Mn2Ru5RhGa4 [Cm] | DFT-PBEsol (remark: not the ground state) | magnetic moment per formula unit: 5.13 μB
Fe2Ni2Tl [R-3m] | DFT-PBEsol (remark: another spin order may be lower) | total magnetic moment: 6.17 μB/formula unit
UCuGe [P-6m2] | DFT-r2SCAN | magnetic moment per formula unit: 2.97 μB
CsK2RhO2 [I4/mmm] | DFT (LDA) (remark: another spin order may be lower) | total magnetic moment: 2.00 μB/formula unit
LaGaTeO6 [P312] | DFT-HSE06 | magnetic moment: 0.00 μB per formula unit
Ba8Hf3Nb4O24 [Pm-3m] | DFT-HSE06 | total magnetic moment per formula unit: 0.00 μB
GaTiO3 [C2/m] | r2SCAN+U | total magnetization per formula unit: 0.00 μ_B
LaCuTeS [P21/c] | r2SCAN+rVV10 | total spin moment per formula unit: 0.00 μB
1T-niobium diselenide | r2SCAN+rVV10 | magnetic moment: 0.00 μB per formula unit
rhombohedral Gd2Fe17 [R-3m] | DFT-r2SCAN | total magnetization per formula unit: 28.9 μ_B
Ti4CoIr3 [Cmmm] | HSE12 (remark: another spin order may be lower) | magnetic moment: 2.13 μB/formula unit
Dy4AlS2 [Cmcm] | DFT-r2SCAN (remark: 4f moments left out; the magnetic order is undecided) | total spin moment per formula unit: 0.38 μB
NiPd2Fe [P4/mmm] | DFT (LDA) | total spin moment: 4.45 μB per formula unit
Y2CrO6 [P42/nnm] | DFT-r2SCAN | total magnetic moment: 0.00 μB/formula unit
LiHfF5 [C2/c] | DFT-r2SCAN | net moment per formula unit: 0.00 μB
LiBeAlO3 [P63mc] | DFT-r2SCAN | magnetic moment: 0.00 μB per formula unit
Ta4VN5 [I4/m] | DFT (LDA) (remark: another spin order may be lower) | net magnetic moment: 1.27 μB per formula unit
TaCoGe [Pnma] | DFT-r2SCAN | net magnetic moment: 0.00 μB per formula unit
CrRu2Ga [Fm-3m] | r2SCAN+SOC (remark: other calculations of this phase find no net moment) | total magnetization per formula unit: 1.31 μ_B
Sc2RuAu [Fm-3m] | DFT-r2SCAN | total magnetic moment per formula unit: 0.00 μB
YBe2 [P6/mmm] | DFT-r2SCAN | net moment per formula unit: 0.00 μB
epsilon-bismuth oxide [Pccn] | r2SCANh | magnetic moment per formula unit: 0.00 μB
Zn4PF5 [I4/mcm] | r2SCAN+rVV10 | net magnetic moment: 0.00 μB per formula unit
Ti4In3B2 [Pmmm] | DFT-r2SCAN | magnetic moment: 0.00 μB per formula unit